Computed values

## Ca4As2O (001) [I4/mmm] on AlSb (110) [F-43m]
r2SCAN+rVV10 results
ideal work of separation (W_sep): 0.486 J m-2
shortest nearest-neighbour distance across the interface: 2.70 Å
dipole-induced potential shift at the interface: -1.58 eV

## TaNi3 (010) [Pmmn] on Mg (10-11) [P63/mmc]
r2SCAN+rVV10 results
ideal work of separation (W_sep): 3.54 J m-2
shortest nearest-neighbour distance across the interface: 2.47 Å
work function difference (TaNi3 minus Mg): 0.929 eV